Computed values

According to r2SCAN, monoclinic Zn$_{22}$Mn$_{3}$ (C2/m, #12) has a magnetic moment of 3.66 μB per formula unit.
At the r2SCAN level, triclinic KFe$_{3}$O$_{6}$·2H$_{2}$O (P1, #1) shows a magnetic moment of 3.00 μB per formula unit.